First-principles data

1. Ag₃AsS₄ (space group Pmn2₁), (010)-oriented surface, 2 S termination above 2 Ag, from the bulk band edges: r²SCAN surface IP 5.81 eV